Formula & Space group & Theory & Result \\
\hline
MoO$_6$Rh$_2$ & P-31m & r²SCAN & cell volume (9 atoms) 93.33 Å³ \\
Ca2CoPO6 & Fm-3m & MACE-MPA-0 (machine-learned potential) & cell volume (40 atoms) 415.6 Å³; volume per atom 10.39 Å³ \\
Al$_6$Re & Cmcm & GGA-PBEsol & cell volume (Z = 4) 449.9 Å³; volume per atom 16.07 Å³ \\
Cr12Sn3Si & Fm-3 & r²SCAN & cell volume 828.3 Å³; number of atoms in the cell 64 \\
LaAuGe & P-6m2 & optPBE-vdW & cell volume (Z = 1) 73.68 Å³; volume per atom 24.56 Å³ \\
Cs4Cu2Cd5S8 & C2 & r²SCAN & cell volume (38 atoms) 1040 Å³ \\
Be$_{15}$Ni$_8$Zr$_6$ & Fm-3m & GGA-PBE & cell volume (116 atoms) 1342 Å³ \\
Rh$_3$SiY$_4$ & Pmm2 & r²SCAN & cell volume 172.3 Å³; number of formula units Z 1 \\
IrNiCuAl3 & Cmcm & GGA-PBEsol & cell volume 313.1 Å³; number of atoms in the cell 24; volume per atom 13.04 Å³ \\
GeRu$_2$Si & P2$_1$/m & PET-OMat-S (machine-learned potential) & cell volume 114.7 Å³; number of formula units Z 2 \\
Au$_2$Mg$_3$Pt & P4/mmm & PET-MAD-S 1.6 (machine-learned potential) & cell volume 101.2 Å³; number of atoms in the cell 6 \\
AgBr$_2$Cl$_2$Cs$_2$Li & Pmm2 & PET-OMat-S (machine-learned potential) & cell volume (Z = 1) 271.0 Å³ \\
BBa$_2$CuO$_5$ & P2$_1$ & r²SCAN & cell volume 279.7 Å³; number of formula units Z 2 \\
Ge$_2$NiPt$_3$Si$_2$ & Pm & GGA-PBE & cell volume (Z = 1) 122.9 Å³; volume per atom 15.36 Å³ \\
Hg$_4$STe$_5$Zn$_2$ & P3m1 & Stillinger-Weber (force field) & cell volume 363.2 Å³; number of atoms in the cell 12 \\
LaInZnTeSe2 & Pm & r²SCAN & cell volume 388.7 Å³; number of formula units Z 2; volume per atom 32.40 Å³ \\